First-principles data

Task: estimate the r²SCAN result for GaSbO4 in P21/c.
Answer: mean distance from Ga to its 6 nearest neighbours 1.991 Å